r2SCAN meta-GGA predicts that the Cr-Ni-Rh compound Cr$_{2}$NiRh in P4/mmm has a Ni NQCC (absolute value) of 2.14 MHz, a highest NQR transition frequency for Ni of 1.07 MHz, an EFG V$_{zz}$ (Rh) of 0.62 ×10²¹ V/m² and a η of the EFG at Rh of 0.00.